Formula & Space group & Case & Theory & Remark & Result \\
\hline
YScGaN3 & Imm2, #44 & - & r2SCAN meta-GGA & - & volume 12.0 Å³/atom \\
ZnBeSe2 & I-42d, #122 & Se-on-Zn antisite defect & r²SCAN with HSE06 band edges & - & zero phonon line (hole capture at charge -1) 2.08 eV; relaxation energy (hole capture at charge -1) 0.87 eV; mean phonon energy (hole capture at charge -1) 19 meV; lower bound on the Huang Rhys factor (hole capture at charge -1) 45.0; classical barrier to nonradiative capture (hole capture at charge -1) 0.43 eV; emission peak if radiative (hole capture at charge -1) 1.21 eV \\
CaNiMnGe2 & I-4m2, #119 & - & DFT (PBEsol) & - & volume 16.4 Å³/atom \\
V8N & P42/mnm, #136 & absolute temperature 600 K & r2SCAN meta-GGA & metallic, and in good metals electrons carry most of the heat; the lattice part leaves out scattering by electrons, so may be too high & lattice thermal conductivity (a) 14 W/(m K); lattice thermal conductivity (b) 14 W/(m K); lattice thermal conductivity (c) 29 W/(m K) \\
BeSb2 & I41/amd, #141 & - & r2SCAN meta-GGA & - & volume 26.1 Å³/atom \\
Tl2MnHf2Se6 & C2/m, #12 & - & r²SCAN+rVV10 & - & rms displacement at 298 K (Hf, a) 0.096 Å; rms displacement at 298 K (Hf, b) 0.099 Å; rms displacement at 298 K (Hf, c) 0.112 Å; rms displacement at 298 K (Se, a) 0.101 Å; rms displacement at 298 K (Se, b) 0.099 Å; rms displacement at 298 K (Se, c) 0.109 Å \\
Sc2GeSb & Cmcm, #63 & - & r2SCAN meta-GGA & - & electrons per atom (filled shells, Sc 3d) 1.9; band centre from the Fermi level (filled shells, Sc 3d) -2.00 eV; electrons per atom (filled shells, Ge 4s) 1.5; band centre from the Fermi level (filled shells, Ge 4s) -8.78 eV; electrons per atom (filled shells, Ge 4p) 3.1; band centre from the Fermi level (filled shells, Ge 4p) -2.88 eV \\
Hf4Ru7As6 & Im-3m & - & r²SCAN, with independent particles & - & film's extinction coefficient k at 365 nm 3.15; film's refractive index n at 365 nm 3.67 \\
NiIrO4 & P2/c, #13 & - & r²SCAN+U & - & electron density of states mass 5.0 m_e; effective density of conduction states at 300 K 2.8e+20 per cm³; distance to the next conduction band of its spin 0.22 eV; hole mass 4.1 m_e; hole density of states mass 6.8 m_e; effective density of valence states at 300 K 4.4e+20 per cm³ \\
MnTi2O5 & C2/c & - & HSE06 hybrid DFT & - & calculated band gap 2.24 eV \\
CaLa2Zn6 & P6/mmm, #191 & - & PET-OMat-S (machine-learned potential) & without LO-TO splitting & highest zone-center phonon 174 cm-1 \\
Nb4NiGe & P4/mcc & - & r2SCAN meta-GGA & - & phonon-limited resistivity at 300 K along the best direction in r2SCAN, with any correction for spin-orbit coupling 73.55 μΩ cm \\
RuTeSe & P213, #198 & (201) surface plane & r²SCAN+rVV10 & - & surface energy 1.47 J/m2 \\
PdAuZn6 & C2/m, #12 & - & r2SCAN meta-GGA & - & permittivity at 633 nm (ε1) -17; permittivity at 633 nm (ε2) 22 \\
Co2GaGe & P4/mmm, #123 & - & r2SCAN meta-GGA & - & log moment slope with log volume 1.13; hydrostatic bulk modulus 181 GPa \\
MgMn2S4 & I41/amd, #141 & - & r2SCAN meta-GGA & - & mean Bader charge (Mg) 1.67 e; mean Bader charge (Mn) 1.37 e; mean Bader charge (S) -1.10 e \\
Mg15Hf16OsN32 & P-4m2, #115 & temperature: 300, carriers: holes, doping: 19 & r2SCAN meta-GGA & - & calculated band gap with spin-orbit coupling 1.54 eV \\
C4H24Cl2N8NiO8S4 & P-1, #2 & - & r²SCAN+rVV10 & - & largest spin moment on one atom 1.602 μB \\
hexagonal SrTa4O11 (10-12) on an orthorhombic Rh2S3 (001) substrate, lattice match 2 & - & - & r²SCAN+rVV10 & - & work of separation 0.992 J/m²; shortest distance across 1.65 Å; interface dipole -0.723 eV \\
VRuO4 & Cmmm, #65 & - & r2SCAN meta-GGA & - & density 5.987 g/cm³; mean distance to the nearest neighbour 1.902 Å; lattice constant a 6.522 Å; lattice constant b 6.607 Å; lattice constant c 2.781 Å; mean distance from the V site to its 6 nearest neighbours 1.889 Å \\
Lu0.75Bi0.25VO4 & I41/amd, #141 & random alloy & HSE06 hybrid DFT & - & calculated band gap with spin-orbit coupling 4.03 eV \\
BaCaOsO6 & P312, #149 & - & r2SCAN meta-GGA & - & nearest neighbours (Os–O) 1.85 Å; nearest neighbours (Ca–O) 2.29 Å; nearest neighbours (Ba–O) 2.69 Å \\
SrRh6Si3As & P-6m2, #187 & - & r2SCAN meta-GGA & - & electrons per atom (filled shells, Rh 4d) 8.4; band centre from the Fermi level (filled shells, Rh 4d) -2.86 eV; electrons per atom (filled shells, Si 3p) 2.7; band centre from the Fermi level (filled shells, Si 3p) -4.04 eV; electrons per atom (filled shells, As 4s) 1.5; band centre from the Fermi level (filled shells, As 4s) -12.90 eV \\
ordered Ga0.2Al0.8N & Imm2, #44 & uniaxial [100] strain of +0.5% & r2SCAN meta-GGA & - & calculated band gap 3.77 eV \\